{"formula": "BeGeAsP", "sg": "I212121", "xc": "HSE06+SOC", "undoped Seebeck coefficient at 900 K [μV K⁻¹]": 69}